compound & space group & functional & optical reflectivity R at 450 nm [%] & optical reflectivity R at 550 nm [%] & optical reflectivity R at 633 nm [%] & optical reflectivity R at 650 nm [%] \\
\hline
tetragonal Sc₅Ni₂Ge & I4/mcm, no. 140 & r²SCAN & 46 & 50 & 54 & 55 \\
tetragonal ordered Mg₀.₅Zn₀.₅Ir₂Ga & P4/mmm, no. 123 & r²SCAN & 45 & 44 & 42 & 42 \\
hexagonal Zr₃Co₂CuAl₃ & P6̄2m, no. 189 & r²SCAN & 55 & 59 & 59 & 58 \\
hexagonal Ca₂Sn₃Bi₃ & P6̄2m, no. 189 & r2SCAN+rVV10 & 64 & 66 & 60 & 58 \\
orthorhombic YbCoC₂ & Amm2, no. 38 & r²SCAN & 37 & 38 & 44 & 45 \\
orthorhombic Y₂NiGaGe₅ & Amm2, no. 38 & r²SCAN & 52 & 52 & 54 & 55 \\
Ca2ScHfSb4 & P2/m & r2SCAN+rVV10 & 29 & 35 & 44 & 44 \\
YNbCo4B4 & P4/mmm & r²SCAN & 47 & 50 & 54 & 56 \\
orthorhombic SrPtAgAl₅ & Imm2, no. 44 & r²SCAN & 60 & 57 & 54 & 54 \\
Sr4PtAsO & I4mm & r2SCAN+rVV10 & 36 & 25 & 32 & 30 \\
Nb4Zn2C & Fd-3m & r²SCAN & 55 & 55 & 59 & 60 \\
cubic Ag₂Bi & Fd3̄m, no. 227 & r²SCAN & 59 & 64 & 66 & 65 \\
orthorhombic Ca₂RhIrSn₄ & Amm2, no. 38 & r²SCAN & 45 & 44 & 45 & 45 \\
orthorhombic SrPd₅Sb₂ & Immm, no. 71 & r²SCAN & 44 & 53 & 54 & 54 \\
NiTe & R3m & r²SCAN & 46 & 57 & 62 & 63 \\
trigonal LiMnTeO₆ & P312, no. 149 & r²SCAN & 20 & 14 & 11 & 11 \\
tetragonal CaIr₂GaP & P4/nmm, no. 129 & r²SCAN & 49 & 46 & 51 & 52 \\
tetragonal Hf₄Ni₁₅Sn & P4/mmm, no. 123 & r²SCAN & 55 & 63 & 60 & 62 \\
monoclinic Sc₅Cu₂Ga₅ & C2/m, no. 12 & r²SCAN & 55 & 54 & 52 & 51 \\
tetragonal Sc₂Hf₂Sn₂N & I4/mmm, no. 139 & r²SCAN & 45 & 49 & 46 & 45 \\
MgHf5Pd6 & Immm & r²SCAN & 32 & 43 & 54 & 56 \\
cubic ScNiZnIn & F4̄3m, no. 216 & r²SCAN & 44 & 42 & 49 & 52 \\
tetragonal Mn₂TaGe & I4/mmm, no. 139 & r²SCAN & 56 & 56 & 59 & 59 \\
tetragonal La₂Pt₄ZnSb₃ & P4̄m2, no. 115 & r²SCAN & 44 & 45 & 46 & 47 \\